At the rigid-ion Morse (force field) level, SrZnO₂ (strontium zinc oxide) in Pnma, orthorhombic shows a cell volume (16 atoms) of 222.9 Å³ and a volume per atom of 13.93 Å³.

According to PBE+D3(BJ), wurtzite AlAs in P63mc has a cell volume (4 atoms) of 91.09 Å³.

At the MACE-MPA-0 (machine-learned potential) level, MoPd6Au2 in C2/m shows a cell volume of 285.8 Å³, a number of formula units Z of 2 and a volume per atom of 15.88 Å³.

According to PET-MAD-S 1.6 (machine-learned potential), Hg6SeTe5 in P-3m1 has a cell volume (Z = 1) of 331.6 Å³.

At the DFT-PBEsol level, ZrSe2 in P42/nmc shows a cell volume (6 atoms) of 139.7 Å³ and a volume per atom of 23.28 Å³.

At the DFT-PBE level, ilmenite lithium niobate shows a cell volume (hexagonal axes, Z = 6) of 343.3 Å³.

According to DFT-r2SCAN, GdNi₅ in P6/mmm, hexagonal has a cell volume of 80.10 Å³, a number of formula units Z of 1 and a volume per atom of 13.35 Å³.

At the EAM (force field) level, Ag₉Cu in P4/mmm, tetragonal shows a cell volume (Z = 1) of 165.6 Å³.

At the DFT-HSE06 level, YCoAl5 in P4/mmm shows a cell volume of 118.8 Å³ and a number of formula units Z of 1.

According to rVV10, Ti2SnS2Se4 in P3m1 has a cell volume of 208.0 Å³, a number of formula units Z of 1 and a volume per atom of 23.11 Å³.

At the DFT-PBEsol level, Mn₆C₂O in P4₂/mnm, tetragonal shows a cell volume (Z = 2) of 177.1 Å³ and a volume per atom of 9.837 Å³.

At the bond-order (force field) level, ZnCdTe₂ in P4̄m2, tetragonal shows a cell volume of 122.4 Å³ and a number of atoms in the cell of 4.

At the DFT-r2SCAN level, Fr2Cs2CuBr3 in Cmmm shows a cell volume (16 atoms) of 809.8 Å³.

According to DFT-PBE, Ba₃Cr₂O₈ (barium chromate(V)) in R3̄m, rhombohedral has a cell volume (hexagonal axes, 39 atoms) of 626.7 Å³.

According to DFT-r2SCAN, LiAg₂VO₄ in I4̄2m, tetragonal has a cell volume (16 atoms) of 210.6 Å³.

According to DFT-r2SCAN, Ti₂Ge₂SbTe in P4/nmm, tetragonal has a cell volume (12 atoms) of 242.2 Å³ and a volume per atom of 20.18 Å³.

According to DFT-r2SCAN, Li₂TlBO₃ in Pmmn, orthorhombic has a cell volume of 154.0 Å³ and a number of atoms in the cell of 14.

According to optB88-vdW, In2SbAs in P-4m2 has a cell volume of 133.3 Å³, a number of atoms in the cell of 4 and a volume per atom of 33.31 Å³.

According to vdW-DF2, Ag₂CuGeS₄ in I4̄, tetragonal has a cell volume of 383.6 Å³, a number of formula units Z of 2 and a volume per atom of 23.98 Å³.

According to DFT-HSE06, Rb₅H₄Cl in Immm, orthorhombic has a cell volume of 596.7 Å³ and a number of formula units Z of 2.

According to r2SCAN0, NaPF₆ (sodium hexafluorophosphate) in R3̄, rhombohedral has a cell volume (hexagonal axes, 24 atoms) of 304.6 Å³.

According to r2SCAN+U, Tl3UI7 in P1 has a cell volume (Z = 1) of 526.9 Å³.

At the revPBE0+SOC level, MgHfF6 in R-3 shows a cell volume (hexagonal axes, Z = 3) of 389.3 Å³.

According to DFT-PBE, InAl₂As₃ in Imm2, orthorhombic has a cell volume (Z = 2) of 303.6 Å³.

At the MACE-MPA-0 (machine-learned potential) level, HCdOCl in P6₃mc, hexagonal shows a cell volume of 128.6 Å³ and a number of formula units Z of 2.

According to DFT-PBE, t-zirconia has a cell volume (6 atoms) of 69.63 Å³.

According to DFT-PBEsol, RbAlSe2 in C2/c has a cell volume of 495.1 Å³, a number of atoms in the cell of 16 and a volume per atom of 30.94 Å³.

According to DFT-PBEsol, KTlS₂ in P6̄m2, hexagonal has a cell volume (Z = 1) of 114.7 Å³.

At the DFT-r2SCAN level, Al2WO5 in P21/c shows a cell volume (Z = 4) of 302.4 Å³ and a volume per atom of 9.450 Å³.

At the DFT-PBEsol level, kyanite (Al₂SiO₅) shows a cell volume of 296.5 Å³, a number of formula units Z of 4 and a volume per atom of 9.267 Å³.

At the DFT-PBEsol level, Ti₃TaCu₂ in P4/mmm, tetragonal shows a cell volume (Z = 1) of 89.75 Å³.

At the PET-OMAD-S (machine-learned potential) level, Ta₃VC₂ in Pm, monoclinic shows a cell volume (Z = 1) of 77.39 Å³.